DFT results

## WPtZn (F-43m)
DFT-r2SCAN results
unit cell volume (Z = 4): 206.4 Å³
volume per atom: 17.20 Å³

## Ga2InTi6 (C2/m)
DFT-r2SCAN results
unit cell volume (36 atoms): 612.4 Å³
volume per atom: 17.01 Å³

## Y4SiGeTe2 (Cmmm)
PET-OMat-S (machine-learned potential) results
unit cell volume: 436.9 Å³
number of formula units Z: 2

## Au2Ba (P6/mmm)
PET-OMAD-S (machine-learned potential) results
unit cell volume: 81.69 Å³
number of atoms in the cell: 3